r2SCAN meta-GGA predicts that AgCuF6 (space group R-3) has a volume of the conventional unit cell (hexagonal axes, Z = 3) of 323.9 Å³ and a volume per atom of 13.50 Å³. AM05 predicts that ordered Y$_{2}$Sn$_{0.5}$Ge$_{0.5}$Se (space group P2/m, #10) has a volume of the conventional unit cell of 202.2 Å³, a number of atoms in the cell of 8 and a volume per atom of 25.27 Å³. DFT (PBEsol) gives Ti$_{2}$SnGeO$_{8}$ (space group Immm, #71) a volume of the conventional unit cell of 253.9 Å³, a number of formula units Z of 2 and a volume per atom of 10.58 Å³. r2SCAN meta-GGA predicts that NbIr$_{5}$ (space group P2/m, #10) has a volume of the conventional unit cell (Z = 1) of 87.95 Å³ and a volume per atom of 14.66 Å³.